Simulation summary

## TaICl₃ [Immm]
r2SCAN+rVV10 results
V_zz(Ta): -15.4 ×10²¹ V/m²
η_Q(Ta): 0.41
magnitude of the Ta quadrupole coupling constant: 1177 MHz
highest zero-field quadrupole resonance frequency of the Ta nuclei: 248 MHz
V_zz(I): -42.7 ×10²¹ V/m²
η_Q(I): 0.33

## alpha-zirconium [P6₃/mmc], sheared by +4.5% between the [11-20] and [0001] axes
optB88-vdW results
density of states within about 0.2 eV of the Fermi energy: 1.128 states/eV per atom
mean Fermi speed: 2.950 10⁵ m/s
direction-averaged Drude plasma frequency: 3.967 eV
ρ × λ (directional average): 13.42 10⁻¹⁶ Ω m²